DFT results

Compound & Space group & Case & Functional & Remark & Surface ionisation energy by DD-RSH-CAM [eV] & Surface electron affinity by DD-RSH-CAM [eV] \\
\hline
Cs3Bi2Br9 & P-3m1 & (0001) surface, against: water & DD-RSH-CAM, as a correction to r2SCAN+rVV10 & the crystal distorts in a learned potential & 7.04 & 2.99 \\